With DFT (PBEsol), we obtain for LaGdCo6B4 [P6/mmm] a ν_VRH of 0.276, a longitudinal wave velocity of the polycrystalline aggregate of 6.430 km/s, a transverse acoustic velocity v_T in polycrystalline form of 3.576 km/s and a Debye temperature from elastic wave velocities of 535.9 K.
Calculations on BeCu3S4 [P-43m] with HSE06 hybrid DFT yield a ν_VRH of 0.332, a longitudinal wave velocity of the polycrystalline aggregate of 5.665 km/s, a transverse acoustic velocity v_T in polycrystalline form of 2.844 km/s and a Debye temperature from elastic wave velocities of 372.0 K.
With DFT (PBEsol), we obtain for ZnSrBaGe [#38] a ν_VRH of 0.261, a longitudinal wave velocity of the polycrystalline aggregate of 3.229 km/s, a transverse acoustic velocity v_T in polycrystalline form of 1.835 km/s and a Debye temperature from elastic wave velocities of 193.4 K.
With DFT (PBEsol), we obtain for Cs2KIrH6 [Fm-3m] a ν_VRH of 0.281, a longitudinal wave velocity of the polycrystalline aggregate of 2.902 km/s, a transverse acoustic velocity v_T in polycrystalline form of 1.603 km/s and a Debye temperature from elastic wave velocities of 208.0 K.
With DFT-LDA, we obtain for TaNb3C4 [Pm-3m] a ν_VRH of 0.238, a longitudinal wave velocity of the polycrystalline aggregate of 8.034 km/s, a transverse acoustic velocity v_T in polycrystalline form of 4.710 km/s and a Debye temperature from elastic wave velocities of 702.9 K.
Calculations on PtRh4Ti [#216] with DFT (PBEsol) yield a ν_VRH of 0.328, a longitudinal wave velocity of the polycrystalline aggregate of 5.504 km/s, a transverse acoustic velocity v_T in polycrystalline form of 2.787 km/s and a Debye temperature from elastic wave velocities of 379.2 K.
With DFT (PBEsol), we obtain for KPN2 [#227] a ν_VRH of 0.253, a longitudinal wave velocity of the polycrystalline aggregate of 9.980 km/s, a transverse acoustic velocity v_T in polycrystalline form of 5.736 km/s and a Debye temperature from elastic wave velocities of 807.9 K.